Q: What does rVV10 give for AlIn$_3$Se$_6$ (space group Cm, no. 8)?
A: The cell volume is 541.0 Å³, the number of formula units Z is 2 and the volume per atom is 27.05 Å³.